| compound | symmetry | system | functional | D(E) averaged from about 0.2 eV below to about 0.2 eV above EF [states/eV per atom] | mean in-plane stress (negative in compression) [GPa] |
|---|---|---|---|---|---|
| tetragonal Mg4CuGa | No. 97 | +1.6% equibiaxial strain in (110) | vdW-DF-cx | 0.360 | 1.562 |